First-principles data

At the DFT (r2SCAN) level, tetragonal Co1 Mg1 Rh1 Zr1 [P4mm] shows a Fermi-level DOS projected onto Zr 4d orbitals (per eV per Zr atom) of 0.34, a Fermi-level DOS projected onto Co 3d orbitals (per eV per Co atom) of 0.18 and a Fermi-level DOS projected onto Rh 4d orbitals (per eV per Rh atom) of 0.36. At the DFT (r2SCAN) level, rhombohedral Pd9 Sc2 Sr1 [R-3m] shows a Fermi-level DOS projected onto Sr 4d orbitals (per eV per Sr atom) of 0.29, a Fermi-level DOS projected onto Sc 3d orbitals (per eV per Sc atom) of 0.50 and a Fermi-level DOS projected onto Pd 4d orbitals (per eV per Pd atom) of 0.69. According to DFT (r2SCAN), hexagonal Mo1 Nb3 S6 [P6322] has a Fermi-level DOS projected onto Nb 4d orbitals (per eV per Nb atom) of 0.082, a Fermi-level DOS projected onto Mo 4d orbitals (per eV per Mo atom) of 0.50 and a Fermi-level DOS projected onto S 3p orbitals (per eV per S atom) of 0.021. At the DFT (r2SCAN) level, monoclinic La2 S4 Sc1 Y1 [P2/m] shows a Fermi-level DOS projected onto La 5d orbitals (per eV per La atom) of 0.73, a Fermi-level DOS projected onto La 4f orbitals (per eV per La atom) of 0.20, a Fermi-level DOS projected onto Y 4d orbitals (per eV per Y atom) of 0.50, a Fermi-level DOS projected onto Sc 3d orbitals (per eV per Sc atom) of 0.81 and a Fermi-level DOS projected onto S 3p orbitals (per eV per S atom) of 0.065. At the DFT (r2SCAN) level, orthorhombic Co1 Sc1 Si2 [Immm] shows a Fermi-level DOS projected onto Sc 3d orbitals (per eV per Sc atom) of 0.45, a Fermi-level DOS projected onto Co 3d orbitals (per eV per Co atom) of 0.52 and a Fermi-level DOS projected onto Si 3p orbitals (per eV per Si atom) of 0.16. According to DFT (r2SCAN), Co2Pd [I4/mmm] has a Fermi-level DOS projected onto Co 3d orbitals (per eV per Co atom) of 0.67 and a Fermi-level DOS projected onto Pd 4d orbitals (per eV per Pd atom) of 0.36. According to DFT (r2SCAN), orthorhombic Rh4 V3 Zn1 [Pmma] has a Fermi-level DOS projected onto V 3d orbitals (per eV per V atom) of 0.79, a Fermi-level DOS projected onto Rh 4d orbitals (per eV per Rh atom) of 0.30 and a Fermi-level DOS projected onto Zn 3d orbitals (per eV per Zn atom) of 0.014. At the DFT (r2SCAN) level, ZrTaNb2 [P4/mmm] shows a Fermi-level DOS projected onto Zr 4d orbitals (per eV per Zr atom) of 1.36, a Fermi-level DOS projected onto Ta 5d orbitals (per eV per Ta atom) of 0.97 and a Fermi-level DOS projected onto Nb 4d orbitals (per eV per Nb atom) of 1.49. At the DFT (r2SCAN) level, LiPdF6 [R-3] shows a Fermi-level DOS projected onto Pd 4d orbitals (per eV per Pd atom) of 1.71 and a Fermi-level DOS projected onto F 2p orbitals (per eV per F atom) of 0.53. At the DFT (r2SCAN) level, Zr4Ni3Pd [Pmm2] shows a Fermi-level DOS projected onto Zr 4d orbitals (per eV per Zr atom) of 0.62, a Fermi-level DOS projected onto Ni 3d orbitals (per eV per Ni atom) of 0.21 and a Fermi-level DOS projected onto Pd 4d orbitals (per eV per Pd atom) of 0.092. At the DFT (r2SCAN) level, orthorhombic Al2 La1 Zn10 [Fmmm] shows a Fermi-level DOS projected onto La 5d orbitals (per eV per La atom) of 0.60, a Fermi-level DOS projected onto La 4f orbitals (per eV per La atom) of 0.13, a Fermi-level DOS projected onto Zn 3d orbitals (per eV per Zn atom) of 0.008 and a Fermi-level DOS projected onto Al 3p orbitals (per eV per Al atom) of 0.24. According to r²SCAN+rVV10, rhombohedral Bi8 Se3 [R-3m] has a Fermi-level DOS projected onto Bi 6s orbitals (per eV per Bi atom) of 0.006, a Fermi-level DOS projected onto Bi 6p orbitals (per eV per Bi atom) of 0.065 and a Fermi-level DOS projected onto Se 4p orbitals (per eV per Se atom) of 0.020. At the DFT (r2SCAN) level, hexagonal Cu1 In3 Ir2 La3 [P-62m] shows a Fermi-level DOS projected onto La 5d orbitals (per eV per La atom) of 0.66, a Fermi-level DOS projected onto La 4f orbitals (per eV per La atom) of 0.10, a Fermi-level DOS projected onto Ir 5d orbitals (per eV per Ir atom) of 0.42, a Fermi-level DOS projected onto Cu 3d orbitals (per eV per Cu atom) of 0.10, a Fermi-level DOS projected onto In 5s orbitals (per eV per In atom) of 0.043 and a Fermi-level DOS projected onto In 5p orbitals (per eV per In atom) of 0.63. At the DFT (r2SCAN) level, tetragonal Ru2 Ta1 Zr1 [P4/mmm] shows a Fermi-level DOS projected onto Zr 4d orbitals (per eV per Zr atom) of 0.39, a Fermi-level DOS projected onto Ta 5d orbitals (per eV per Ta atom) of 0.92 and a Fermi-level DOS projected onto Ru 4d orbitals (per eV per Ru atom) of 0.74. At the DFT (r2SCAN) level, orthorhombic Pd8 Sb2 Sc1 [Immm] shows a Fermi-level DOS projected onto Sc 3d orbitals (per eV per Sc atom) of 0.34, a Fermi-level DOS projected onto Pd 4d orbitals (per eV per Pd atom) of 0.19, a Fermi-level DOS projected onto Sb 5s orbitals (per eV per Sb atom) of 0.062 and a Fermi-level DOS projected onto Sb 5p orbitals (per eV per Sb atom) of 0.45. According to DFT (r2SCAN), tetragonal Co1 Pt14 V1 [P4/mmm] has a Fermi-level DOS projected onto V 3d orbitals (per eV per V atom) of 1.48, a Fermi-level DOS projected onto Co 3d orbitals (per eV per Co atom) of 0.59 and a Fermi-level DOS projected onto Pt 5d orbitals (per eV per Pt atom) of 1.08. According to DFT (r2SCAN), MgNi5Ga4 [P4/mmm] has a Fermi-level DOS projected onto Ni 3d orbitals (per eV per Ni atom) of 0.58, a Fermi-level DOS projected onto Ga 4s orbitals (per eV per Ga atom) of 0.054 and a Fermi-level DOS projected onto Ga 4p orbitals (per eV per Ga atom) of 0.26. According to DFT (r2SCAN), SrAg2Ga2 [I4/mmm] has a Fermi-level DOS projected onto Sr 4d orbitals (per eV per Sr atom) of 0.57, a Fermi-level DOS projected onto Ag 4d orbitals (per eV per Ag atom) of 0.072, a Fermi-level DOS projected onto Ga 4s orbitals (per eV per Ga atom) of 0.067 and a Fermi-level DOS projected onto Ga 4p orbitals (per eV per Ga atom) of 0.57. According to DFT (r2SCAN), TiRuAl [Cmcm] has a Fermi-level DOS projected onto Ti 3d orbitals (per eV per Ti atom) of 1.07, a Fermi-level DOS projected onto Ru 4d orbitals (per eV per Ru atom) of 0.35 and a Fermi-level DOS projected onto Al 3p orbitals (per eV per Al atom) of 0.18. According to DFT (r2SCAN), tetragonal Cu1 Zr4 [I4/m] has a Fermi-level DOS projected onto Zr 4d orbitals (per eV per Zr atom) of 1.11 and a Fermi-level DOS projected onto Cu 3d orbitals (per eV per Cu atom) of 0.14. At the DFT (r2SCAN) level, C16 CuAl2 shows a Fermi-level DOS projected onto Cu 3d orbitals (per eV per Cu atom) of 0.091 and a Fermi-level DOS projected onto Al 3p orbitals (per eV per Al atom) of 0.27. At the DFT (r2SCAN) level, rhombohedral Al2 V3 W3 [R32] shows a Fermi-level DOS projected onto V 3d orbitals (per eV per V atom) of 1.38, a Fermi-level DOS projected onto W 5d orbitals (per eV per W atom) of 0.49 and a Fermi-level DOS projected onto Al 3p orbitals (per eV per Al atom) of 0.20. According to DFT (r2SCAN), rhombohedral Ga3 Sc4 [R-3] has a Fermi-level DOS projected onto Sc 3d orbitals (per eV per Sc atom) of 0.99, a Fermi-level DOS projected onto Ga 4s orbitals (per eV per Ga atom) of 0.017 and a Fermi-level DOS projected onto Ga 4p orbitals (per eV per Ga atom) of 0.26. At the DFT (r2SCAN) level, tetragonal Ru1 Y2 [I4/mcm] shows a Fermi-level DOS projected onto Y 4d orbitals (per eV per Y atom) of 0.62 and a Fermi-level DOS projected onto Ru 4d orbitals (per eV per Ru atom) of 0.31. According to DFT (r2SCAN), BaCaGa2Al2 [P-3m1] has a Fermi-level DOS projected onto Ba 5d orbitals (per eV per Ba atom) of 0.52, a Fermi-level DOS projected onto Ca 3d orbitals (per eV per Ca atom) of 0.36, a Fermi-level DOS projected onto Ga 4s orbitals (per eV per Ga atom) of 0.007, a Fermi-level DOS projected onto Ga 4p orbitals (per eV per Ga atom) of 0.48 and a Fermi-level DOS projected onto Al 3p orbitals (per eV per Al atom) of 0.43. According to DFT (r2SCAN), MnAu6Ga2 [C2/c] has a Fermi-level DOS projected onto Mn 3d orbitals (per eV per Mn atom) of 0.27, a Fermi-level DOS projected onto Au 5d orbitals (per eV per Au atom) of 0.082, a Fermi-level DOS projected onto Ga 4s orbitals (per eV per Ga atom) of 0.13 and a Fermi-level DOS projected onto Ga 4p orbitals (per eV per Ga atom) of 0.36. At the DFT (r2SCAN) level, tetragonal P2 Pt7 Sn1 [I4/mmm] shows a Fermi-level DOS projected onto Pt 5d orbitals (per eV per Pt atom) of 0.18, a Fermi-level DOS projected onto Sn 5s orbitals (per eV per Sn atom) of 0.057, a Fermi-level DOS projected onto Sn 5p orbitals (per eV per Sn atom) of 0.16 and a Fermi-level DOS projected onto P 3p orbitals (per eV per P atom) of 0.20. At the DFT (r2SCAN) level, tetragonal Fe9 Ge2 Zn1 [I4/mmm] shows a Fermi-level DOS projected onto Fe 3d orbitals (per eV per Fe atom) of 0.50, a Fermi-level DOS projected onto Zn 3d orbitals (per eV per Zn atom) of 0.014, a Fermi-level DOS projected onto Ge 4s orbitals (per eV per Ge atom) of 0.051 and a Fermi-level DOS projected onto Ge 4p orbitals (per eV per Ge atom) of 0.25. According to DFT (r2SCAN), EuCdSn [P63mc] has a Fermi-level DOS projected onto Eu 5d orbitals (per eV per Eu atom) of 0.14, a Fermi-level DOS projected onto Eu 4f orbitals (per eV per Eu atom) of 0.16, a Fermi-level DOS projected onto Cd 4d orbitals (per eV per Cd atom) of 0.004, a Fermi-level DOS projected onto Sn 5s orbitals (per eV per Sn atom) of 0.003 and a Fermi-level DOS projected onto Sn 5p orbitals (per eV per Sn atom) of 0.085. At the r²SCAN+rVV10 level, Sn4As3Se [C2/m] shows a Fermi-level DOS projected onto Sn 5s orbitals (per eV per Sn atom) of 0.20, a Fermi-level DOS projected onto Sn 5p orbitals (per eV per Sn atom) of 0.23, a Fermi-level DOS projected onto As 4s orbitals (per eV per As atom) of 0.029, a Fermi-level DOS projected onto As 4p orbitals (per eV per As atom) of 0.45 and a Fermi-level DOS projected onto Se 4p orbitals (per eV per Se atom) of 0.37. At the DFT (r2SCAN) level, monoclinic Au2 N1 Pd1 Sr6 [P21/c] shows a Fermi-level DOS projected onto Sr 4d orbitals (per eV per Sr atom) of 0.63, a Fermi-level DOS projected onto Pd 4d orbitals (per eV per Pd atom) of 0.055, a Fermi-level DOS projected onto Au 5d orbitals (per eV per Au atom) of 0.034 and a Fermi-level DOS projected onto N 2p orbitals (per eV per N atom) of 0.28. According to DFT (r2SCAN), triclinic Al3 Mn2 [P-1] has a Fermi-level DOS projected onto Mn 3d orbitals (per eV per Mn atom) of 0.66 and a Fermi-level DOS projected onto Al 3p orbitals (per eV per Al atom) of 0.17.